Simulation summary

formula, symmetry, theory, result
Ca2AlGeP, P21/m, DFT-PBEsol, cell volume V 232.1 Å³; number of formula units Z 2
KBaAs, F-43m, DFT-PBEsol, unit-cell volume (Z = 4) 457.8 Å³
ZrTi2Pd, P4/mmm, DFT (r2SCAN), unit cell volume 70.80 Å³; number of formula units Z 1; volume per atom 17.70 Å³
CsScS2, P63/mmc, r2SCAN+rVV10, volume of the conventional unit cell 203.6 Å³; number of formula units Z 2; volume per atom 25.45 Å³
vacancy-ordered double perovskite Rb2PdI6, -, r2SCAN+rVV10, cell volume (36 atoms) 1379 Å³; volume per atom 38.30 Å³
B2 RuAl, Pm-3m, SCAN, cell volume V (Z = 1) 26.26 Å³
LaCuGe2, Cmcm, DFT-PBEsol, cell volume (Z = 4) 313.0 Å³
ordered BaCuCrTe0.5S2.5, Pm, DFT-PBEsol, cell volume V 252.1 Å³; number of atoms in the cell 12